First-principles data

| Formula | Symmetry | Method | Result |
|---|---|---|---|
| ZnIn5O8 | F-43m | r²SCAN | shear modulus 51 GPa; elastic modulus (E) 138 GPa |
| AuSn | Fddd | r²SCAN | interband part of Im ε(ω) at a photon energy of 3 eV 7.5; interband part of Im ε(ω) at a photon energy of 5 eV 3.7 |